Calculated properties

[HSE06 hybrid DFT] orthorhombic NaP [P2_12_12_1, #19], Na vacancy, Wyck. 4a, frac. coords. 0.16 0.33 0.78: transition level above valence band (0/-1) = 0.06 eV, transition level below conduction band (0/-1) = 1.49 eV
[r²SCAN+rVV10 with HSE06 band edges] KLaS2 [R-3m], La vacancy (remark: further charges may be stable): transition level above valence band (+3/+1) = 0.69 eV, transition level below conduction band (+3/+1) = 2.80 eV, transition level above valence band (+1/-2) = 1.38 eV, transition level below conduction band (+1/-2) = 2.11 eV, transition level above valence band (-2/-3) = 1.72 eV, transition level below conduction band (-2/-3) = 1.77 eV
[r²SCAN with HSE06 band edges] monoclinic KLiYF5 [P2_1/c, #14], Ba at the K position: transition level above valence band (+1/0) = 8.70 eV, transition level below conduction band (+1/0) = 0.86 eV, transition level above valence band (0/-1) = 9.25 eV, transition level below conduction band (0/-1) = 0.31 eV
[r2SCAN meta-GGA] GaP, H at an interstitial site: transition level above valence band (+1/-1) = 1.02 eV
[r²SCAN+rVV10 with HSE06 band edges] orthorhombic ordered Hg0.5Cd0.5Te [Pmn2_1, #31], Li at the Hg position: transition level above valence band (0/-1) = 0.04 eV, transition level below conduction band (0/-1) = 0.68 eV
[r²SCAN with HSE06 band edges] cubic Hf3GeO8 [P-43m, #215], Hf self-interstitial: transition level above valence band (+4/+3) = 3.07 eV, transition level below conduction band (+4/+3) = 3.04 eV, transition level above valence band (+3/+2) = 3.43 eV, transition level below conduction band (+3/+2) = 2.67 eV
[DD-RSH-CAM] cristobalite-type BPO4 [I-4], Be on B's site (remark: further charges may be stable): transition level above valence band (0/-1) = 3.39 eV, transition level below conduction band (0/-1) = 9.04 eV
[r²SCAN with HSE06 band edges] orthorhombic Bi2W2O9 [Pbcn, #60], Bi self-interstitial: transition level above valence band (+3/+1) = 2.41 eV
[r²SCAN+rVV10 with HSE06 band edges] orthorhombic ordered CdSe0.25S0.75 [Pmn2_1, #31], F at the Se position: transition level above valence band (+1/-1) = 1.92 eV, transition level below conduction band (+1/-1) = 0.13 eV
[r²SCAN+rVV10 with HSE06 band edges] monoclinic Cd2ZnTe3 [Cc, #9], F at the Te position, Wyck. 4a, frac. coords. 0.14 0.08 0.38: transition level above valence band (+1/-1) = 1.05 eV, transition level below conduction band (+1/-1) = 0.71 eV
[DD-RSH-CAM] beta-Sb2O3, F at the O position, on the 4c site with fractional coordinates (0.25, 0.25, 0.02): transition level above valence band (+1/-1) = 3.05 eV, transition level below conduction band (+1/-1) = 0.80 eV
[r²SCAN with HSE06 band edges] triclinic ordered Ga0.5Al1.5O3 [P-1, #2], O self-interstitial (remark: further charges may be stable): transition level above valence band (0/-1) = 3.05 eV, transition level below conduction band (0/-1) = 2.71 eV, transition level above valence band (-1/-2) = 3.52 eV, transition level below conduction band (-1/-2) = 2.25 eV
[r²SCAN+rVV10 with HSE06 band edges] orthorhombic ordered Hg0.25Zn0.75Te [Pmn2_1, #31], F at the Te position, Wyck. 2a, frac. coords. 0 0.82 0.86 (remark: further charges may be stable): transition level above valence band (+1/-1) = 0.62 eV, transition level below conduction band (+1/-1) = 1.02 eV
[HSE06 hybrid DFT] anti-Ruddlesden-Popper Ca4Sb2O [I4/mmm, #139], F at the O position: transition level above valence band (+1/0) = 1.54 eV, transition level below conduction band (+1/0) = 0.00 eV
[r²SCAN with HSE06 band edges] rhombohedral BaSnF6 [R-3, #148], K at the Ba position (remark: further charges may be stable): transition level above valence band (0/-1) = 2.26 eV, transition level below conduction band (0/-1) = 5.59 eV
[DD-RSH-CAM] LaSiP3 [P21/c], interstitial H: transition level above valence band (+1/-1) = 0.95 eV, transition level below conduction band (+1/-1) = 0.26 eV